Calculated properties

PrMnGeO5 (P-1, #2), T/K = 600 / r²SCAN+U / frequency at 50% cumulative lattice thermal conductivity for 100 nm grains: 68 cm⁻¹ / frequency at 90% cumulative lattice thermal conductivity for 100 nm grains: 327 cm⁻¹
Ti2Ni2AlSb (I-42d, #122), T/K = 600 / r2SCAN / frequency at 50% cumulative lattice thermal conductivity for 100 nm grains: 87 cm⁻¹ / frequency at 90% cumulative lattice thermal conductivity for 100 nm grains: 201 cm⁻¹
HgZn2O3 (Fdd2, #43), T/K = 300 / r2SCAN / frequency at 50% cumulative lattice thermal conductivity for 100 nm grains: 107 cm⁻¹ / frequency at 90% cumulative lattice thermal conductivity for 100 nm grains: 181 cm⁻¹
Na2Zn2O3 (P43212, #96), T/K = 300 / r2SCAN / frequency at 50% cumulative lattice thermal conductivity for 100 nm grains: 60 cm⁻¹ / frequency at 90% cumulative lattice thermal conductivity for 100 nm grains: 174 cm⁻¹
triphylite (LiFePO4), T/K = 300 / r²SCAN+U / frequency at 50% cumulative lattice thermal conductivity for 100 nm grains: 93 cm⁻¹ / frequency at 90% cumulative lattice thermal conductivity for 100 nm grains: 233 cm⁻¹
AgSiBO4 (I-4, #82), T/K = 600 / r2SCAN / frequency at 50% cumulative lattice thermal conductivity for 100 nm grains: 171 cm⁻¹ / frequency at 90% cumulative lattice thermal conductivity for 100 nm grains: 467 cm⁻¹
KBeP3O9 (P212121), at 300 K / r2SCAN / frequency at 90% cumulative lattice thermal conductivity for 100 nm grains: 531 cm⁻¹
RbZnBe3F9 (P-6c2, #188), T/K = 300 / r2SCAN / frequency at 90% cumulative lattice thermal conductivity for 100 nm grains: 378 cm⁻¹
Zn2InPN4 (Pmn21, #31), T/K = 300 / r2SCAN / frequency at 50% cumulative lattice thermal conductivity for 100 nm grains: 85 cm⁻¹ / frequency at 90% cumulative lattice thermal conductivity for 100 nm grains: 159 cm⁻¹
NiGaCr4Se8 (F-43m), at 600 K / r2SCAN / frequency at 50% cumulative lattice thermal conductivity for 100 nm grains: 60 cm⁻¹ / frequency at 90% cumulative lattice thermal conductivity for 100 nm grains: 127 cm⁻¹
Zn3InAlO6 (R3m, #160), T/K = 300 / r2SCAN / frequency at 50% cumulative lattice thermal conductivity for 100 nm grains: 105 cm⁻¹ / frequency at 90% cumulative lattice thermal conductivity for 100 nm grains: 273 cm⁻¹
LaBiO2Se (P21/m), at 300 K / r2SCAN / frequency at 50% cumulative lattice thermal conductivity for 100 nm grains: 55 cm⁻¹ / frequency at 90% cumulative lattice thermal conductivity for 100 nm grains: 316 cm⁻¹
hexagonal LaBr3, T/K = 300 / r²SCAN+rVV10 / frequency at 50% cumulative lattice thermal conductivity for 100 nm grains: 50 cm⁻¹ / frequency at 90% cumulative lattice thermal conductivity for 100 nm grains: 121 cm⁻¹
Mn2Ga2Se5 (P-3m1), at 300 K / r²SCAN+rVV10 / frequency at 50% cumulative lattice thermal conductivity for 100 nm grains: 58 cm⁻¹ / frequency at 90% cumulative lattice thermal conductivity for 100 nm grains: 108 cm⁻¹
Ba2SnSb2 (Cmc21, #36), T/K = 600 / r²SCAN+rVV10 / frequency at 50% cumulative lattice thermal conductivity for 100 nm grains: 33 cm⁻¹ / frequency at 90% cumulative lattice thermal conductivity for 100 nm grains: 76 cm⁻¹
SrZnNi(PO4)2 (P-1, #2), T/K = 600 / r²SCAN+U / frequency at 50% cumulative lattice thermal conductivity for 100 nm grains: 60 cm⁻¹ / frequency at 90% cumulative lattice thermal conductivity for 100 nm grains: 186 cm⁻¹
Zr2Pt2InSb (I-42d, #122), T/K = 300 / r2SCAN / frequency at 50% cumulative lattice thermal conductivity for 100 nm grains: 77 cm⁻¹ / frequency at 90% cumulative lattice thermal conductivity for 100 nm grains: 150 cm⁻¹
GaSbO4 (Cmmm, #65), T/K = 600 / r2SCAN / frequency at 50% cumulative lattice thermal conductivity for 100 nm grains: 139 cm⁻¹ / frequency at 90% cumulative lattice thermal conductivity for 100 nm grains: 325 cm⁻¹
Ca2MgBi2 (Cmc21), at 300 K / r²SCAN+rVV10 / frequency at 50% cumulative lattice thermal conductivity for 100 nm grains: 38 cm⁻¹ / frequency at 90% cumulative lattice thermal conductivity for 100 nm grains: 93 cm⁻¹
SrNiPuO6 (C2/c, #15), T/K = 300 / r²SCAN+U / frequency at 50% cumulative lattice thermal conductivity for 100 nm grains: 63 cm⁻¹ / frequency at 90% cumulative lattice thermal conductivity for 100 nm grains: 205 cm⁻¹
BaNbF7 (P21/m, #11), T/K = 300 / r2SCAN / frequency at 50% cumulative lattice thermal conductivity for 100 nm grains: 59 cm⁻¹ / frequency at 90% cumulative lattice thermal conductivity for 100 nm grains: 519 cm⁻¹
Cd3ZnO4 (Pmn21, #31), T/K = 300 / r2SCAN / frequency at 50% cumulative lattice thermal conductivity for 100 nm grains: 64 cm⁻¹ / frequency at 90% cumulative lattice thermal conductivity for 100 nm grains: 138 cm⁻¹
Ba3Bi(BO3)3 (R-3, #148), T/K = 300 / r2SCAN / frequency at 50% cumulative lattice thermal conductivity for 100 nm grains: 41 cm⁻¹ / frequency at 90% cumulative lattice thermal conductivity for 100 nm grains: 162 cm⁻¹
GdY15O24 (C2, #5), T/K = 300 / r2SCAN / frequency at 50% cumulative lattice thermal conductivity for 100 nm grains: 75 cm⁻¹ / frequency at 90% cumulative lattice thermal conductivity for 100 nm grains: 185 cm⁻¹
scheelite SmVO4, T/K = 600 / r2SCAN / frequency at 50% cumulative lattice thermal conductivity for 100 nm grains: 81 cm⁻¹ / frequency at 90% cumulative lattice thermal conductivity for 100 nm grains: 321 cm⁻¹
Al2TeS4 (I4/m, #87), T/K = 300 / r2SCAN / frequency at 50% cumulative lattice thermal conductivity for 100 nm grains: 70 cm⁻¹ / frequency at 90% cumulative lattice thermal conductivity for 100 nm grains: 231 cm⁻¹
NiAs-type AlP (P63/mmc), at 300 K / r2SCAN / frequency at 50% cumulative lattice thermal conductivity for 100 nm grains: 175 cm⁻¹ / frequency at 90% cumulative lattice thermal conductivity for 100 nm grains: 288 cm⁻¹
CaZrO3 (Cmcm, #63), T/K = 300 / r2SCAN / frequency at 50% cumulative lattice thermal conductivity for 100 nm grains: 129 cm⁻¹ / frequency at 90% cumulative lattice thermal conductivity for 100 nm grains: 329 cm⁻¹
Sr2SiTe2S2 (P21/m), at 600 K / r²SCAN+rVV10 / frequency at 50% cumulative lattice thermal conductivity for 100 nm grains: 36 cm⁻¹ / frequency at 90% cumulative lattice thermal conductivity for 100 nm grains: 150 cm⁻¹
HfVO4 (P2/c), at 600 K / r²SCAN+U / frequency at 50% cumulative lattice thermal conductivity for 100 nm grains: 94 cm⁻¹ / frequency at 90% cumulative lattice thermal conductivity for 100 nm grains: 493 cm⁻¹
Y6RuO12 (R-3, #148), T/K = 600 / r2SCAN / frequency at 50% cumulative lattice thermal conductivity for 100 nm grains: 69 cm⁻¹ / frequency at 90% cumulative lattice thermal conductivity for 100 nm grains: 288 cm⁻¹
PrB2O4Cl (P-1, #2), T/K = 600 / r2SCAN / frequency at 50% cumulative lattice thermal conductivity for 100 nm grains: 435 cm⁻¹ / frequency at 90% cumulative lattice thermal conductivity for 100 nm grains: 974 cm⁻¹